Formula; Symmetry; Case; Method; Remark; Result
Hf13.4Zr8.7Al6Ta5.4O66.6 glass; -; -; r²SCAN+rVV10; a learned potential made the glass; "dens. 7.473 g/cm3; modulus of elasticity in tension 144.949 GPa; mean cation coordination number 6.193; average bond length d_avg 2.063 Å; formation energy -3.498 eV/atom"
monoclinic Tl2Cu2ThTe4; C2/m; -; r²SCAN+rVV10; -; "E_hull 15 meV per atom; energy of cohesion 3.89 eV/atom; crystallographic density Dx 7.90 g/cm3; formation energy E_f calculated with spin–orbit coupling (SOC) -0.600 eV/atom"
monoclinic AgBS2; C2/c; (001) plane strained biaxially by -1%; rVV10; -; "energy difference ΔE with respect to the unstrained lattice 1.114 meV per atom; average in-plane stress (tensile positive) -0.911 GPa"
Ti4ZnBi2; I4/mcm; -; r2SCAN; -; "ωp 2.04 eV; RMS Fermi velocity 2.21 ×10⁵ m/s; ρ0λ product 30.0 ×10⁻¹⁶ Ω m²; min. plasma freq. 1.60 eV; maximum plasma frequency 2.72 eV; product of bulk resistivity and mean free path (ρ0λ) along the optimal axis 21.3 ×10⁻¹⁶ Ω m²"
ScAu3; Pmmn; -; r2SCAN; -; "rms atomic displacement of scandium per Cartesian direction at 0 K 0.046 Å; rms atomic displacement of gold per Cartesian direction at 0 K 0.034 Å"
tetragonal Hf2SnSb3; P-4m2; neutral tin vacancy (V(Sn)), 24-atom supercell, referenced to the pure elements; SevenNet-0 (machine-learned potential); -; E_form -0.26 eV
trigonal LiSrScBr6; P-31c; -; r²SCAN+rVV10; -; "hole eff. mass (ab plane) 14 m₀; effective hole mass along the crystallographic c axis 1.2 m₀"
Lu7YO12; I212121; -; r2SCAN; signs depend on the cell's orientation; "piezoelectric coefficient d14 0.4 pC/N; piezoelectric coefficient d25 0.2 pC/N; piezoelectric coefficient d36 0.1 pC/N"
MgCd3Te4; Amm2; holes; r²SCAN + spin-orbit coupling; -; "S (900 K, doping 1e+18 cm⁻³) 640 μV K⁻¹; S (900 K, doping 1e+19 cm⁻³) 443 μV K⁻¹; S (900 K, doping 1e+20 cm⁻³) 251 μV K⁻¹; S (900 K, doping 1e+21 cm⁻³) 94 μV K⁻¹"
(100) orthorhombic Ni2InTe surface; Pbcm; 7.9 Å thin film; HSE12; -; calculated Eg 0.00 eV
triclinic Ag2NbV2S6; P-1; -; r²SCAN shifted to the HSE06 gap; -; "calculated absorption onset energy minus bandgap 0.18 eV; direct absorption edge (α = 10 μm⁻¹) 1.14 eV; 589 nm absorption coefficient due to k-conserving transitions 29 per μm; ideal solar cell efficiency η (thickness L = 0.5 μm, direct absorption) 23.3 %"
orthorhombic Ag3PSe4; Pmn2_1; palladium on the phosphorus site (Pd(P)), sublattice concentration 1/4; r²SCAN+rVV10; doubtful: it includes the strain energy of another functional's geometry; substitution energy E_sub 1.34 eV
monoclinic Ca2Ge3O8; C2/m; germanium-on-calcium antisite defect (Ge(Ca)), growth conditions giving the lowest defect formation energy; r²SCAN with HSE06 band edges; further charges may be stable; midgap formation energy 1.34 eV
NbB on N-terminated diamond(001); -; -; r2SCAN; -; interfacial energy 3.04 J/m^2
SrTiO3 glass; -; indium on the titanium site (In(Ti)), avg. over sites; HSE06; "this method missed its lab check; a learned potential made the glass"; "unrelaxed charge transition level from E_VBM, 0 → -1 in the 0 geometry 2.60 eV; vertical charge transition level below the CBM, charge 0 to -1 2.25 eV; unrelaxed charge transition level from E_VBM, -3 → -2 in the -3 geometry 2.09 eV; vertical charge transition level below the CBM, charge -3 to -2 2.75 eV"
cubic MgSe(100)/cubic PbTiO3(100) junction, fit 2; -; -; r²SCAN+rVV10; -; "work of separation (WoS) 0.697 J/m^2; shortest interfacial contact distance 2.10 Å; interface dipole potential 0.648 eV"